Crystal; Space group; Method; Remark; Result
BaCu2O2; I41/amd; PBE; -; unit cell volume (Z = 4) 340.7 Å³
MgAu2O4; C2/c; r2SCAN; -; unit cell volume (Z = 4) 334.0 Å³
Pd3CuGa; Cmcm; r2SCAN+rVV10; -; "unit cell volume 275.0 Å³; number of atoms in the cell 20"
Fe2CoNi; Pmmm; MEAM (force field); doubtful: it relaxed to a cell whose proportions differ from the given one's by over 8%; "unit cell volume (4 atoms) 45.93 Å³; volume per atom 11.48 Å³"
HfIrRhIn; I-4m2; rSCAN; -; unit cell volume (8 atoms) 134.2 Å³
Cu2MnSiO4; Pc; PBE+U; -; "unit cell volume 204.8 Å³; number of atoms in the cell 16"
Sc3Ru2Pt; P4/mmm; PBEsol; -; "unit cell volume 97.53 Å³; number of atoms in the cell 6"
Ag3In2Ge; P6/mmm; OFR2; -; unit cell volume (6 atoms) 129.5 Å³
Na5Bi6Te12; R-3m; r2SCAN+rVV10; -; "unit cell volume (hexagonal axes) 2245 Å³; number of formula units Z 3"
Ta3B4; Immm; SevenNet-0 (machine-learned potential); -; "unit cell volume 146.3 Å³; number of atoms in the cell 14"
InPbSe2; P4/mmm; PBEsol; -; "unit cell volume 106.3 Å³; number of formula units Z 1"
zincblende aluminum phosphide; -; MACE-MPA-0 (machine-learned potential); -; "unit cell volume (8 atoms) 165.4 Å³; volume per atom 20.68 Å³"